{"compound": "orthorhombic LaScS3", "space_group": "Pnma", "method": "r2SCAN", "crystal density [g/cm³]": 4.07, "E_hull (compound itself excluded from the hull) [meV/atom]": -25, "cohesive energy E_c [eV/atom]": 5.76}
{"compound": "AuCuFe2Bi2", "space_group": "P-4m2", "method": "MACE-MPA-0 (machine-learned potential)", "remark": "doubtful: it relaxed to a cell whose proportions differ from the given one's by over 8%", "minimum optical phonon frequency ω_min at the Γ point (imaginary modes negative) [1/cm]": 57.15}
{"compound": "cubic Cd3ZnS4", "space_group": "P-43m", "method": "LDA", "unit cell dimension a [Å]": 5.653}
{"compound": "tetragonal TiAlRu2", "space_group": "P4/mmm", "method": "TPSS", "D(E) averaged from about 0.2 eV below to about 0.2 eV above E_F [states/eV per atom]": 0.610, "average Fermi velocity [10⁵ m/s]": 3.892}